Computed values

## TiCoCu (space group I4mm)
r²SCAN-L results
magnetic moment per formula unit: 0.50 μB

## LaB12H12 (space group P31c)
DFT (r2SCAN) results
total spin moment per formula unit: 1.0 μB

## AgCuO2 (space group Pmmm)
DFT (PBE) results
total spin moment: 0.00 μB per formula unit

## CrVSiO5 (space group C2/c)
hybrid DFT (HSE06) results
remark: the magnetic order is undecided
net moment: 0.00 μB per formula unit

## Mn2Ir (space group P4/mmm)
DFT (r2SCAN) results
remark: the magnetic order is undecided
net magnetic moment per formula unit: 0.21 μB

## ScMgNi4 (space group F-43m)
DFT (r2SCAN) results
total magnetic moment: 0.00 μB/formula unit

## Li3RuIr6 (space group P-6m2)
r²SCAN+rVV10 results
magnetic moment: 0.00 μB/formula unit

## Mn4SSe3 (space group Amm2)
DFT (r2SCAN) results
remark: not the ground state
total spin moment: 20.0 μB/formula unit